{"formula": "ScMoF₆", "sg": "Fm3̄m", "xc": "r2SCAN+U", "M_tot [μB per formula unit]": 0.00}
{"formula": "Sr2CrOsO6", "sg": "Fm-3m", "xc": "PBE", "magnetic moment [μB/formula unit]": 0.00}